First-principles data

N-type conduction in orthorhombic barium gallate (BaGa2O4) (Cmc21, No. 36) was studied in r2SCAN+SOC, where its maximum power factor per unit relaxation time (PF/τ) at 300 K equals 2.5 ×10¹⁰ W/(m K² s), its maximum power factor per unit relaxation time (PF/τ) at 600 K equals 7.0 ×10¹⁰ W/(m K² s) and its maximum power factor per unit relaxation time (PF/τ) at 900 K equals 13 ×10¹⁰ W/(m K² s).